Computed values

formula & symmetry & system & method & strain energy per atom [meV per atom] & average in-plane stress (tensile positive) [GPa] \\
\hline
wurtzite CdSe & - & (11$\bar{2}$0) biaxial strain, ε$_∥$ = +1.6%, ε$_⊥$ = 0 & r²SCAN & 4.433 & 1.733 \\
GeC & R$\bar{3}$m & (10$\bar{1}$0) plane strained biaxially by +1.5% & WC & 6.240 & 5.888 \\
Ge$_2$STe & Cm & (001) plane strained biaxially by +1% & LDA & 1.114 & 0.770 \\
MgAl2O4 spinel & Fd-3m & -2% biaxial strain in the (110) plane & r²SCAN & 10.53 & -8.746 \\